With PET-OMAD-S (machine-learned potential), we obtain for CdHgIn₂Al₂O₈ (Pm) a conventional cell volume of 172.7 Å³ and a number of atoms in the cell of 14. Calculations on Ni₄CuIn₅ (P4/m) with SevenNet-0 (machine-learned potential) yield a conventional cell volume of 158.5 Å³, a number of formula units Z of 1 and a volume per atom of 15.85 Å³.